## Ni3PdSiGe3 (Pm)
MACE-MPA-0 (machine-learned potential) results
conventional cell volume (8 atoms): 111.6 Å³

## Ba3Al4Ge4 (P-6m2)
r2SCAN results
conventional cell volume: 335.7 Å³
number of atoms in the cell: 11

## lithium metasilicate (Cmc21)
r2SCAN results
conventional cell volume (Z = 4): 234.0 Å³
volume per atom: 9.750 Å³

## AlIn4AsSb4 (Imm2)
r2SCAN results
unit-cell volume: 652.0 Å³
number of formula units Z: 2

## Ga2B4AsSb5 (Pmm2)
r2SCAN results
volume of the conventional unit cell: 246.5 Å³
number of formula units Z: 1

## spinel CdTm2S4
PBE0 results
unit cell volume (Z = 8): 1376 Å³

## vacancy-ordered double perovskite rubidium hexabromostannate
PBE results
unit cell volume (Z = 4): 1342 Å³

## Hf2N (P-3m1)
PBEsol results
unit cell volume: 45.65 Å³
number of atoms in the cell: 3